DFT results

* vanadium indium aluminum nitride V4InAlN2 (space group P-6m2, hexagonal): DFT-r2SCAN electrons per atom (filled shells, V 3d) 3.8, band centre from the Fermi level (filled shells, V 3d) -2.47 eV, electrons per atom (filled shells, In 5s) 1.0, band centre from the Fermi level (filled shells, In 5s) -6.53 eV, electrons per atom (filled shells, In 5p) 2.3, band centre from the Fermi level (filled shells, In 5p) -4.01 eV